BeSe [P42/mnm] by DFT-r2SCAN -> S_vib at 50 K 3.4 J/(mol K), S_vib at 100 K 12.6 J/(mol K), S_vib at 200 K 30.4 J/(mol K), S_vib at 298 K 45.0 J/(mol K), S_vib at 600 K 75.8 J/(mol K), S_vib at 1000 K 100.2 J/(mol K)
Se6 Sn5 [C2/m] by r²SCAN+rVV10 -> S_vib at 50 K 94 J/(mol K), S_vib at 100 K 230 J/(mol K), S_vib at 200 K 404 J/(mol K), S_vib at 298 K 510 J/(mol K), S_vib at 600 K 700 J/(mol K), S_vib at 1000 K 839 J/(mol K)
AgMnSnS4 [Imma] by DFT-r2SCAN -> S_vib at 50 K 26.6 J/(mol K), S_vib at 100 K 74.9 J/(mol K), S_vib at 200 K 160.3 J/(mol K), S_vib at 298 K 221.2 J/(mol K), S_vib at 600 K 337.4 J/(mol K), S_vib at 1000 K 425.6 J/(mol K)
Ag1 Al1 Te4 Zn2 [I-42m] by r²SCAN+rVV10 -> S_vib at 50 K 60.0 J/(mol K), S_vib at 100 K 140.0 J/(mol K), S_vib at 200 K 253.6 J/(mol K), S_vib at 298 K 328.0 J/(mol K), S_vib at 600 K 464.0 J/(mol K), S_vib at 1000 K 564.8 J/(mol K)
Tl6TeO12 [R-3] by DFT-r2SCAN -> S_vib at 50 K 57 J/(mol K), S_vib at 100 K 160 J/(mol K), S_vib at 200 K 338 J/(mol K), S_vib at 298 K 481 J/(mol K), S_vib at 600 K 777 J/(mol K), S_vib at 1000 K 1011 J/(mol K)
CaC2-type BaO2 by DFT-r2SCAN -> S_vib at 50 K 8.7 J/(mol K), S_vib at 100 K 29.4 J/(mol K), S_vib at 200 K 64.8 J/(mol K), S_vib at 298 K 89.4 J/(mol K), S_vib at 600 K 137.1 J/(mol K), S_vib at 1000 K 174.0 J/(mol K); vs measured: standard entropy 93.1 J/(mol K) (298 K)
Am1 Br1 O1 [P4/nmm] by r²SCAN+rVV10 -> S_vib at 50 K 15.3 J/(mol K), S_vib at 100 K 40.5 J/(mol K), S_vib at 200 K 78.0 J/(mol K), S_vib at 298 K 104.1 J/(mol K), S_vib at 600 K 153.6 J/(mol K), S_vib at 1000 K 191.4 J/(mol K)
PtSn3S8 [R-3m] by r²SCAN+rVV10 -> S_vib at 50 K 32 J/(mol K), S_vib at 100 K 97 J/(mol K), S_vib at 200 K 230 J/(mol K), S_vib at 298 K 332 J/(mol K), S_vib at 600 K 529 J/(mol K), S_vib at 1000 K 679 J/(mol K)
Ba1 P2 Si2 [P4_2mc] by DFT-r2SCAN -> S_vib at 50 K 15.0 J/(mol K), S_vib at 100 K 43.5 J/(mol K), S_vib at 200 K 96.0 J/(mol K), S_vib at 298 K 136.5 J/(mol K), S_vib at 600 K 216.5 J/(mol K), S_vib at 1000 K 278.5 J/(mol K)
Cr1 F6 K1 Rb2 [I4/m] by r²SCAN+U -> S_vib at 50 K 47 J/(mol K), S_vib at 100 K 120 J/(mol K), S_vib at 200 K 235 J/(mol K), S_vib at 298 K 319 J/(mol K), S_vib at 600 K 481 J/(mol K), S_vib at 1000 K 606 J/(mol K)
Na1 O6 Sc1 Si2 [C2/c] by DFT-r2SCAN -> S_vib at 50 K 6 J/(mol K), S_vib at 100 K 31 J/(mol K), S_vib at 200 K 95 J/(mol K), S_vib at 298 K 154 J/(mol K), S_vib at 600 K 291 J/(mol K), S_vib at 1000 K 408 J/(mol K)
ottemannite Sn2S3 [Pnma] by r²SCAN+rVV10 -> S_vib at 50 K 23.0 J/(mol K), S_vib at 100 K 59.0 J/(mol K), S_vib at 200 K 121.5 J/(mol K), S_vib at 298 K 165.5 J/(mol K), S_vib at 600 K 249.0 J/(mol K), S_vib at 1000 K 312.0 J/(mol K)
Ni1 O3 Pd1 [R-3] by r²SCAN+U -> S_vib at 50 K 3.0 J/(mol K), S_vib at 100 K 15.0 J/(mol K), S_vib at 200 K 48.5 J/(mol K), S_vib at 298 K 81.0 J/(mol K), S_vib at 600 K 154.5 J/(mol K), S_vib at 1000 K 215.0 J/(mol K)
Ga1 Hf3 N2 [P6_3/mmc] by DFT-r2SCAN -> S_vib at 50 K 14.4 J/(mol K), S_vib at 100 K 52.2 J/(mol K), S_vib at 200 K 115.8 J/(mol K), S_vib at 298 K 163.2 J/(mol K), S_vib at 600 K 258.0 J/(mol K), S_vib at 1000 K 332.4 J/(mol K)
Cl9 Rb3 Sc2 [R-3c] by r²SCAN+rVV10 -> S_vib at 50 K 99 J/(mol K), S_vib at 100 K 235 J/(mol K), S_vib at 200 K 428 J/(mol K), S_vib at 298 K 557 J/(mol K), S_vib at 600 K 794 J/(mol K), S_vib at 1000 K 970 J/(mol K)
rocksalt CsH [Fm-3m] by r²SCAN+rVV10 -> S_vib at 50 K 21.8 J/(mol K), S_vib at 100 K 38.0 J/(mol K), S_vib at 200 K 57.6 J/(mol K), S_vib at 298 K 72.0 J/(mol K), S_vib at 600 K 102.4 J/(mol K), S_vib at 1000 K 126.8 J/(mol K)